DFT results

Calculations on MgPdAgAu [F-43m] with DFT-r2SCAN yield an Im ε$_{inter}$ at ħω = 0.5 eV of 57, an Im ε$_{inter}$ at ħω = 0.75 eV of 12, an Im ε$_{inter}$ at ħω = 1 eV of 5.0, an Im ε$_{inter}$ at ħω = 1.25 eV of 2.8, an Im ε$_{inter}$ at ħω = 1.5 eV of 2.0 and an Im ε$_{inter}$ at ħω = 2 eV of 6.4.
With DFT-r2SCAN, we obtain for Sc4Rh5Ga [P4/mmm] an Im ε$_{inter}$ at ħω = 3 eV of 8.1 and an Im ε$_{inter}$ at ħω = 5 eV of 13.